First-principles data

r2SCAN + SOC predicts that Ca₃AlN₃ (P2₁/c, monoclinic) has a spin splitting ΔEVB of 0.00 meV, a valence-band spin-splitting coefficient α of 0.00 eV Å, an energy separation of the spin-split conduction bands of 0.00 meV and a spin-splitting strength α in the conduction band of 0.00 eV Å.

r²SCAN predicts that the (100) facet of PtSbSe (P2₁3, cubic) (outermost layer SbSe, subsurface 2 Pt) has an azimuthally averaged tensile surface stress of 2.8 N/m.

LDA gives La₄Te₂Se₂HF₃ (Cm, monoclinic) (remark: doubtful) a hole conductivity effective mass (directional harmonic mean) of 0.486 m_e.

r²SCAN predicts that BaCr₂AsO₁₀ (P1̄, triclinic) has a hull distance of 57 meV atom⁻¹, a cohesive energy of the solid of 4.71 eV per atom and a theoretical density of 3.82 g/cm³.

r²SCAN predicts that ZrCuAu (I4mm) has a Zr spin moment magnitude (with SOC) of 0.24 Bohr magnetons.

PET-OMat-S (machine-learned potential) predicts that the (010) facet of PtPd₅Cu₆ (Cmmm, orthorhombic) (thickness t = 12.6 Å) has a surface energy σ of 1.5 J/m2.

r2SCAN with HSE06 band edges gives an interstitial H atom in CuPt-ordered Ga₂AsP (at the defect's most favorable μ limit) a formation energy at the VBM for charge state +1 of 1.37 eV, a formation energy at the VBM for charge state 0 of 2.83 eV and a formation energy at the VBM for charge state -1 of 3.25 eV.

r²SCAN gives a neutral vacant Ag site in Au₂AgAl (P4/mmm, tetragonal) (32-atom cell, chemical potentials of the pure elements) a formation enthalpy of 0.7 eV.

r²SCAN predicts that NaBaIrH6 (F-43m) has a high-frequency relative permittivity of 3.47, an ionic part of the relative permittivity of 5.81, an index of refraction (n) of 1.86, an optical birefringence of 0.000, an optical reflectivity at photon energies below Eg of 0.091 and a high-frequency polarizability α∞ of 12.7 Å³ per formula unit.

r²SCAN gives NaReCl₆ (R3̄, rhombohedral) a theoretical density of 3.191 g/cm³, an average distance from each atom to its closest neighbor of 2.389 Å, a c-axis lattice parameter of 6.974 Å and a mean distance between the sodium site and the 12 closest atoms of 3.476 Å.

r²SCAN gives Ru substituting for Fe in FePd6In (P4/mmm) (1 in 4) a density of states within about 0.4 eV of the Fermi energy of 0.646 states/eV per atom, a spin polarization near the Fermi level of -19.21 %, a net μ_spin per cell of 17.11 Bohr magnetons and a maximum site-projected spin moment of 3.616 Bohr magnetons.

HSE06 predicts that YbV(AsO4)2 (C2/m) has a size of the largest magnetic moment inside any vanadium atomic sphere of 1.49 Bohr magnetons and a size of the largest magnetic moment inside any ytterbium atomic sphere of 0.98 Bohr magnetons.